First-principles data

Compound	Symmetry	System	Method	Remark	Result	observed
tetragonal CaPt₄Au₈	I4/mmm, #139	-	r²SCAN	-	incompressibility 125 GPa	-
orthorhombic LaGe	Cmcm, #63	-	LDA	-	N(E) within ~0.2 eV of E_F 0.890 states/eV per atom; ⟨v_F⟩ 3.063 10⁵ m/s	-
orthorhombic NaInBiSb₃	Pnma, #62	temperature: 600, bands: hse06, carriers: electrons, doping: 19	AMSET without the carriers' screening of phonons (r2SCAN's bands fitted to HSE06's, with spin-orbit coupling)	-	1/τ_POP (electrons, pure crystal, 600 K) 55.5 per ps; AMSET-predicted Seebeck coefficient α at 600 K for 10¹⁹ cm⁻³ electron doping -304 μV K⁻¹	-
tetragonal PdAu₄Be₅	P4/mmm, #123	-	anisotropic Eliashberg theory in r2SCAN	-	anisotropic Migdal–Eliashberg critical temperature T_c calculated with r²SCAN 3.1 K	-
orthorhombic Ag₄Au₃Sn	Immm, #71	Mössbauer hyperfine parameters of 119Sn	r²SCAN	-	isomer shift at Sn nuclei (CaSnO₃ or SnO₂ standard) 2.27 mm/s; Sn Mössbauer ΔE_Q 0.51 mm/s; main component V_zz of the EFG tensor at Sn -5.69 ×10²¹ V/m²; (V_xx − V_yy)/V_zz at the Sn site 0.73	-
PON	I212121	electrons	HSE06 with spin–orbit coupling	-	Seebeck coefficient at 300 K and a carrier concentration of 1e+18 cm⁻³ -489 μV K⁻¹; Seebeck coefficient at 300 K and a carrier concentration of 1e+19 cm⁻³ -298 μV K⁻¹; Seebeck coefficient at 300 K and a carrier concentration of 1e+20 cm⁻³ -150 μV K⁻¹; Seebeck coefficient at 300 K and a carrier concentration of 1e+21 cm⁻³ -52 μV K⁻¹	-
orthorhombic NH₄CaCl₃	Pmc2₁, #26	-	r²SCAN	-	average net Bader charge per Ca atom 1.60 e; average net Bader charge per N atom -1.14 e; average net Bader charge per H atom 0.49 e; average net Bader charge per Cl atom -0.81 e	-
monoclinic TlYCrBr₆	C2, #5	-	r2SCAN+U+rVV10 shifted to the HSE06 gap	-	refractive index at 589 nm in a direction 38° from the a axis 1.90; refractive index at 589 nm for light polarized along b 1.93; n (λ = 589 nm, E at 42° to c) 1.94	-
trigonal ReSeTe	P3m1, #156	lattice fixed to that of CrSeTe	rVV10	-	magnetic moment per atom 0.34 Bohr magnetons per atom	-
Ca₄Ir₀.₂₅Pt₀.₇₅O₆	R-3c, #167	random solid solution	r²SCAN	-	average Ir–O nearest-neighbor distance 2.03 Å; average Pt–O nearest-neighbor distance 2.03 Å	-
orthorhombic Cs₂RbPuO₅	Immm, #71	-	r2SCAN+U	-	distance between the nearest plutonium and oxygen atoms 1.93 Å; distance between the nearest cesium and oxygen atoms 3.03 Å; distance between the nearest rubidium and oxygen atoms 3.18 Å	-
beta-Sn	-	+1% equibiaxial strain in (110)	HSE06	without LO-TO splitting	ω_max(Γ) 125 cm^-1	Sn (β-Sn, I41/amd): highest zone-centre phonon = 126.6 cm⁻¹ (Γ5 mode, zero-pressure value of fit to pressure data, Raman spectroscopy)
tetragonal Fe₃Ni₁₂Al	P4/mmm, #123	-	r²SCAN	-	ρλ along the worst axis 13.6 ×10⁻¹⁶ Ω m²; spin polarisation of the current 65 %	-
Nb₃Ir/InGaAs₂(001) metal-semiconductor junction	-	-	r²SCAN	-	energy per unit interface area 0.62 J/m2	-
monoclinic CdH₂P₂O₇	C2/c, #15	-	r²SCAN	-	splitting of the top two valence bands 0.00 eV	-
orthorhombic LaWFe	Imma, #74	-	r²SCAN	-	N(E) within ~0.4 eV of E_F 1.031 states/eV per atom	-
C54 TiSi₂	Fddd, #70	-	r²SCAN	-	N(E) within ~0.2 eV of E_F 0.344 states/eV per atom	-
orthorhombic TiVCr	Imma, #74	-	r²SCAN	-	imaginary part of the dielectric constant due to interband transitions at 3 eV 21; imaginary part of the dielectric constant due to interband transitions at 5 eV 9.4	-
rhombohedral V₆Zn	R-3, #148	-	r²SCAN	-	elastic shear modulus 56.8 GPa; elastic modulus (E) 150 GPa; Poisson's ratio ν 0.32; crystallographic density D_x 6.52 g/cm³; bulk modulus 139 GPa; elastic anisotropy index Aᵁ 0.16	-
tetragonal CaMgSe₂	P4/mmm, #123	-	r²SCAN	-	unit cell dimension a 4.053 Å; cell parameter along the c axis 5.736 Å; crystallographic density D_x 3.917 g/cm³; average nearest-neighbor distance 2.866 Å; distance from calcium to the closest atom in its first coordination shell 2.866 Å; longest Ca–X distance (X = first-shell neighbor) 2.868 Å	-
tetragonal ZnAu₂GeTe₄	I-42m, #121	-	r2SCAN+rVV10	has imaginary modes; may be too low, without LO-TO splitting	ω_max 216 cm^-1	-
monoclinic K₂CaSn₂S₄(100) surface	C2/m, #12	19.5 Å slab	r2SCAN+D3(BJ)	-	γ_surf 0.38 J/m2	-
cubic Pd₂Si	Fm-3m, #225	-	GGA-PBEsol	-	incompressibility 183 GPa	-
tetragonal Ca₂IrZnC	P4/mmm, #123	under 15 GPa	SCAN	-	N(E) within ~0.2 eV of E_F 0.419 states/eV per atom	-